Computed values

| Crystal | Space group | Functional | Formation energy from the elements [eV/atom] |
|---|---|---|---|
| Hf2N2Se | Immm | r²SCAN+rVV10 | -1.91 |
| Mn-Au-Zn-Al compound Mn2Au4ZnAl | No. 123 | GGA-PBE | -0.19 |
| Pb3Se2SnTe2 | No. 12 | GGA-PBEsol | -0.42 |
| yttrium scandium boride (Y5Sc2B13) | No. 6 | GGA-PBE | -0.55 |
| Ag-Mo compound AgMo3 | No. 123 | GGA-PBEsol | 0.42 |
| Ta-Re compound Ta2Re3 | No. 166 | GGA-PBEsol | -0.17 |
| beryllium titanium nitride (Be4TiN4) | No. 186 | GGA-PBE | -1.10 |
| lithium silver arsenide (Li2AgAs) | No. 216 | GGA-PBE | -0.48 |